Crystal, Space group, Method, E_hull [meV atom⁻¹], E_coh per atom [eV/atom], Electronic DOS g(EF) [per eV per atom], γ_bare [mJ/(mol K²)], Density ρ [g/cm^3], Energy of formation including the spin-orbit interaction [eV/atom]
Ba2Mg6Au3, "P-62m, #189", r2SCAN, 94, 2.65, 0.56, 14.4, 5.73, -0.422